TASK run on zinc-blende GaAs (F-43m) finished: calculated VBM–CBM gap = 1.5 eV; vs measured: band gap = 1.5 eV (300 K)
r2SCAN meta-GGA run on LaY2In9 (P4/mmm) (remark: metallic, and in good metals electrons carry most of the heat) finished: K/G = 1.99, P-wave velocity V_P = 3.64 km/s, transverse elastic wave velocity v_t = 2.00 km/s, average sound velocity = 2.23 km/s, T_D = 226 K, minimum phonon thermal conductivity = 0.49 W m⁻¹ K⁻¹
r2SCAN meta-GGA run on Mg2Ni3Sn (R-3m) finished: mean net atomic charge of Mg from Bader analysis = 1.58 e, mean net atomic charge of Ni from Bader analysis = -0.87 e, mean net atomic charge of Sn from Bader analysis = -0.54 e
r2SCAN+rVV10 run on amorphous Zr0.69Si0.26Hf0.05O2 (remark: a learned potential made the glass) finished: average BEC of Hf = 5.12 e, average BEC of O = -2.34 e, average BEC of Si = 3.62 e, average BEC of Zr = 5.05 e
r2SCAN+rVV10 run on SrFe2O3(OH)2·9H2O (P-1) finished: maximum on-site magnetic moment = 3.52 Bohr magnetons, magnetic polarization J = 0.00 T, E(lowest non-FM order) − E(FM) = -336 meV per magnetic atom
r2SCAN+rVV10 run on Sb(0001)/diamond-type C(001) interface (remark: this method failed its lab check) finished: work of interfacial separation per unit area = 1.45 J/m^2, work of adhesion (capped at twice the metal surface energy) = 0.60 J/m^2, Young–Dupré contact angle = 0 °; vs measured: Sb on C (diamond): work of adhesion = 0.18 J/m² (liquid metal, contact angle)
HSE06 hybrid DFT run on Nd3IrO7 (Pm) (remark: 4f moments left out) finished: maximum absolute local magnetic moment on Ir (atomic-sphere integration) = 0.87 Bohr magnetons, maximum absolute local magnetic moment on O (atomic-sphere integration) = 0.24 Bohr magnetons
r2SCAN+rVV10 shifted to the HSE06 gap run on Rb3Na3MgBr8 (R-3m) finished: real part of the refractive index at 589 nm with the electric field perpendicular to c = 1.67, refractive index for 589 nm light polarised parallel to the c-axis = 1.68
Stillinger-Weber (force field) run on CdZnS2 (Pna21) finished: mean atomic volume = 22 Å³/atom
r2SCAN meta-GGA run on CuMnIn4S8 (R3m) finished: square root of the c-axis mean-square displacement (MSD) of S at 298 K = 0.097 Å, root mean square atomic displacement (S, ⊥ c, 298 K) = 0.099 Å
PET-OMAD-S (machine-learned potential) run on Ta3Pd2 (I4/mmm), (100) in-plane biaxial strain of -1.5% finished: mean atomic volume = 16 Å³/atom
r2SCAN meta-GGA run on YbCmS3 (Cmcm) finished: 5d-projected electron count per Yb site in the occupied bands = 1.9, 4f-projected electron count per Yb site in the occupied bands = 13.3, E_F-referenced center of mass of the occupied Yb 4f partial DOS = -1.57 eV, occupation number n_6d per Cm atom = 1.8, occupation number n_5f per Cm atom = 7.1, occupied Cm 5f band center relative to the Fermi level = -2.50 eV
r2SCAN with HSE06 band edges run on PKU-5 (Al4B6O15), Al on B's site, site 9b at 0.2 0.14 0.66, in the growth that favours it most (remark: further charges may be stable) finished: defect formation energy at the valence band maximum (q = 0) = 1.62 eV, defect formation energy at the valence band maximum (q = -1) = 8.09 eV, defect formation energy at the valence band maximum (q = -2) = 13.95 eV
HSE06 hybrid DFT run on MgZn2N2 (P-3m1), N on Zn's site (remark: further charges may be stable) finished: (0/3+) thermodynamic transition level above the valence band edge = 0.51 eV, (0/3+) thermodynamic transition level below the conduction band edge = 0.94 eV, (-/0) thermodynamic transition level above the valence band edge = 0.81 eV, (-/0) thermodynamic transition level below the conduction band edge = 0.64 eV, (2-/-) thermodynamic transition level above the valence band edge = 1.38 eV, (2-/-) thermodynamic transition level below the conduction band edge = 0.07 eV
r2SCAN+rVV10 with HSE06 band edges run on BiGeTe3 (P-31m), hydrogen at an interstitial site, in the growth limit that most favours this defect finished: defect formation energy at the valence band maximum (q = +1) = 1.32 eV, defect formation energy at the valence band maximum (q = -1) = 1.96 eV
r2SCAN+rVV10 run on Hg2Ru2O7 (Fd-3m) finished: enthalpy of formation = -0.9 eV atom⁻¹
r2SCAN+D3(BJ) run on orthorhombic potassium cyanide (Pmmn), +2.25% shear deformation between [001] and [100] finished: E_strain = 0.124 meV/atom, shear component of the stress tensor = 0.059 GPa
r2SCAN+rVV10 run on KPaAs2 (R-3m), evaluated at temperature T = 600 K finished: median mean free path of heat-carrying phonons = 20 nm, median velocity of the phonons responsible for heat conduction = 1.9 km/s, median τ_ph (heat carriers) = 9.7 ps
HSE06 hybrid DFT run on HfNI (hafnium nitride iodide) (Pmmn) finished: calculated minimum direct band gap = 2.62 eV, calculated band gap with SOC = 2.51 eV, calculated SOC-corrected minimum direct gap = 2.51 eV
r2SCAN meta-GGA run on CsRbNa2BrCl3 (Cm) finished: mean atomic volume = 32 Å³/atom
rVV10 run on GeBi2Te4 (R-3m), +1.5% uniaxial deformation along [1-100], cell otherwise fixed finished: lowest optical-branch frequency at the BZ center (negative for an imaginary mode) = -34.19 cm^-1
r2SCAN meta-GGA run on TaNb4Pt (P2_1/m) finished: bare Drude plasma energy = 4.57 eV, smallest principal Drude plasma energy ħω_p = 4.29 eV, lowest plasmon excitation energy = 13.56 eV, −ε_1/ε_2 at 633 nm = 0.38, solar absorptance at zero transmittance = 31 %, visible light transmission (VLT) through a 10 nm film = 17 %
HSE06 hybrid DFT run on CsSmSiS4 (P2_12_12_1) finished: highest zone-centre vibrational wavenumber from HSE06, excluding the LO shift = 571 cm^-1, HSE06-calculated scattering efficiency S of the strongest Raman band above 50 cm⁻¹ = 217.4 10⁻⁹ per cm and steradian, sum of HSE06 scattering efficiencies of all Raman peaks above 50 cm⁻¹ excluding longitudinal optical phonons = 701.1 10⁻⁹ per cm and steradian, strongest-peak-to-total Raman area ratio A_peak/A_total (HSE06) = 31 %, wavenumber of the most intense Raman band calculated with HSE06 = 405 cm^-1
HSE06 hybrid DFT run on β-silicon nitride, complex of oxygen at an interstitial site and an oxygen-for-nitrogen substitution finished: (-/0) thermodynamic transition level above the valence band edge = 1.29 eV, (-/0) thermodynamic transition level below the conduction band edge = 4.48 eV, (3-/-) thermodynamic transition level above the valence band edge = 5.55 eV, (3-/-) thermodynamic transition level below the conduction band edge = 0.23 eV